1. F2HLi (R-3m, no. 166): HSE06+BSE binding energy of the lowest Q = 0 exciton 2.393 eV, E_X (lowest bright state) 8.826 eV, n_BSE(589 nm) 1.430 [measured: refractive index 1.408 (at 589 nm, greatest principal value)]
2. CHf2N4 (P-3m1, no. 164), (0001) in-plane biaxial strain of +1%: HSE06+BSE binding energy of the lowest Q = 0 exciton 0.348 eV, n_BSE(589 nm) 2.547